Task: estimate the DFT (PBE) result for Mg$_3$O$_4$Zn in Imm2, orthorhombic.
Answer: unit-cell volume 183.3 Å³ and number of formula units Z 2

Q: What does HISS give for Ag$_4$EuMg$_2$Sr$_5$ in I4/mmm, tetragonal?
A: The unit-cell volume (24 atoms) is 795.8 Å³.

Q: What does DFT (PBEsol) give for Ag2InGaSe4 in I-4?
A: The unit-cell volume is 412.2 Å³ and the number of atoms in the cell is 16.

Q: What does TM give for GeMgSb$_2$ in I-42d, tetragonal?
A: The unit-cell volume (16 atoms) is 491.7 Å³ and the volume per atom is 30.73 Å³.

Q: What does DFT (r2SCAN) give for AlCd$_2$In$_3$O$_8$ in R-3m, rhombohedral?
A: The unit-cell volume (hexagonal axes, 42 atoms) is 545.5 Å³ and the volume per atom is 12.99 Å³.

Q: What does DFT (r2SCAN) give for InO$_6$Sc$_3$Y$_2$ in C2/m, monoclinic?
A: The unit-cell volume is 389.6 Å³ and the number of atoms in the cell is 24.

Q: What does DFT (r2SCAN) give for C$_2$Ca$_2$Si in Ibam, orthorhombic?
A: The unit-cell volume is 296.2 Å³ and the number of formula units Z is 4.

Task: estimate the PET-MAD-S 1.6 (machine-learned potential) result for ordered Ge$_{0.75}$Sn$_{0.25}$ in P-6m2, hexagonal.
Answer: unit-cell volume (8 atoms) 208.8 Å³

Task: estimate the DFT (r2SCAN) result for Li$_2$LuNaP$_2$ in P-3m1, trigonal.
Answer: unit-cell volume 103.1 Å³ and number of formula units Z 1

Task: estimate the DFT (r2SCAN) result for B$_3$CsO$_8$W in P1, triclinic.
Answer: unit-cell volume (Z = 1) 201.6 Å³

Q: What does r2SCAN+rVV10 give for Ca2Bi2Se5 in Pnma?
A: The unit-cell volume is 982.4 Å³, the number of atoms in the cell is 36 and the volume per atom is 27.29 Å³.

Q: What does vdW-DF-cx give for Hf2ZrSe5Te in Cm?
A: The unit-cell volume (Z = 2) is 464.1 Å³.